| compound | space group | system | method | remark | result |
|---|---|---|---|---|---|
| Y₂NbRh₃ intermetallic | R3̄m | - | r²SCAN | - | g(E_F) 0.47 per eV per atom |
| yttrium aluminum nitride (Y₉Al₃N₂) | P3̄m1 | - | r²SCAN | - | magnetic moment 0.09 μB per atom |
| Pt2Pd2Fe3Co3 | Pmm2 | 1 + 1 superlattice | r²SCAN | doubtful: it includes the strain energy of another functional's geometry | formation energy -0.09 eV atom⁻¹ |
| silver copper niobium selenide (AgCu₂NbSe₄) | P4̄2m | niobium monovacancy | r²SCAN+rVV10 with HSE06 band edges | - | number of unpaired electrons (q = +1) 0.00; number of unpaired electrons (q = 0) 1; number of unpaired electrons (q = -2) 1 |
| KTlTe5 | Cm | - | TM | - | D(E) averaged from about 0.4 eV below to about 0.4 eV above E_F 0.165 states/eV per atom |
| Sr₃FeGe₂O₉ | P3̄m1 | - | r²SCAN+U | - | net magnetization 0.28 T; Fermi-level spin polarization 10 % |
| NiSi₂(111)/TeO₂(110) interface | - | - | r²SCAN+rVV10 | this method failed a lab check: work of separation | interface separation energy 0.85 J m⁻² |
| ordered Mg₀.₅Cd₀.₅Te | P4̄m2 | cadmium-on-tellurium antisite defect, in the growth that favours it most | r²SCAN+rVV10 with HSE06 band edges | further charges may be stable | defect formation energy of the +2 charge state for E_F at the valence band edge 0.23 eV; defect formation energy of the +1 charge state for E_F at the valence band edge 1.47 eV; defect formation energy of the 0 charge state for E_F at the valence band edge 2.61 eV; defect formation energy of the -1 charge state for E_F at the valence band edge 4.93 eV; defect formation energy of the -2 charge state for E_F at the valence band edge 7.33 eV; defect formation energy of the -3 charge state for E_F at the valence band edge 10.57 eV |
| P4/nmm AgLaOS(001) on I4mm BaSrTi2O6(110) [perovskite (100)] | - | - | r²SCAN+rVV10 | - | interface separation energy 1.26 J m⁻²; minimum distance across the interface d_min 2.20 Å; interfacial dipole shift 1.98 eV |
| MnNi₁₂Ga₃ intermetallic | P4/mmm | - | r²SCAN | - | net magnetization 0.55 T; Fermi-level spin polarization -33 % |
| rubidium lithium aluminum hydride (Rb₂LiAlH₆) | P3̄m1 | - | r²SCAN | - | energy above hull (E_hull) 0.0 meV atom⁻¹; atomization energy per atom 2.43 eV atom⁻¹; calculated density 2.41 g/cc |
| potassium thallium tantalum sulfide (KTl₂TaS₄) | Pmn2₁ | - | r²SCAN+rVV10 | - | number of 3p electrons per sulfur atom in filled states 4.7; occupied S 3p band centre relative to the VBM -1.98 eV |
| copper titanium molybdenum sulfide (CuTiMoS₄) | Imma | - | r²SCAN | - | rigidity modulus 37 GPa; Young's modulus 99 GPa |
| calcium bismuth rhodium oxide (CaBiRh₂O₆) | R3 | - | r²SCAN | - | magnetic moment 0.07 μB per atom |
| FrCdSbTe₃ | P2₁/m | - | r²SCAN+rVV10 | - | energy above hull (E_hull) 3 meV atom⁻¹; calculated density 5.91 g/cc; formation energy with SOC -0.587 eV atom⁻¹ |
| In3AlP3Sb | R3m | - | GFN1-xTB (tight binding) | without LO-TO splitting | highest phonon wavenumber at q = 0 (without LO–TO splitting) 363 cm^-1 |
| Li5Zr3Se8 | R-3m | - | r²SCAN+rVV10 | - | calculated density 4.85 g/cc; ΔE vs. competing phases 19 meV atom⁻¹; atomization energy per atom 4.51 eV atom⁻¹; total density of states (TDOS) at E_F 0.29 per eV per atom |
| CaAl2Si2-type BaMg₂As₂ | - | - | the RPA on formation and cohesion (on r²SCAN's orbitals) | - | RPA formation energy -1.14 eV atom⁻¹; atomisation energy per atom within the random phase approximation (RPA) 3.18 eV atom⁻¹ |
| B3N3H6Cl6 | Pnma | - | r²SCAN+rVV10 | - | calculated minimum direct band gap 6.45 eV |
| LaNiZnAl intermetallic | R3m | - | r²SCAN | - | stiffness coefficient c11 140 GPa; stiffness coefficient c12 51.4 GPa; stiffness coefficient c13 57.3 GPa; stiffness coefficient c33 89.7 GPa; stiffness coefficient c44 18.8 GPa; stiffness coefficient c14 -5.3 GPa |
| strontium hydroxychloride (Sr(OH)Cl) | P6₃mc | - | r²SCAN | - | main component V_zz of the EFG tensor at Sr 7.62 ×10²¹ V/m²; EFG asymmetry parameter η at the Sr site 0.00; absolute value of eQV_zz/h at the strontium nucleus 56.2 MHz; highest zero-field quadrupole resonance frequency of the Sr nuclei 9.37 MHz; main component V_zz of the EFG tensor at O 12.7 ×10²¹ V/m²; EFG asymmetry parameter η at the O site 0.00 |
| CaAuAl₆ intermetallic | P4/mmm | - | r²SCAN | - | product of resistivity and electron mean free path along the least favourable axis 33.5 ×10⁻¹⁶ Ω m² |
| fcc thorium | - | - | r²SCAN | - | number of 6d electrons per thorium atom in filled states 2.8; centre of gravity of the occupied Th 6d states with respect to the Fermi energy -1.50 eV; number of 5f electrons per thorium atom in filled states 0.5; centre of gravity of the occupied Th 5f states with respect to the Fermi energy -0.79 eV |
| Co₂FeAl intermetallic | P4/mmm | - | r²SCAN | - | lowest Γ-point phonon frequency excluding acoustic modes (imaginary reported as negative) 185.1 cm^-1 |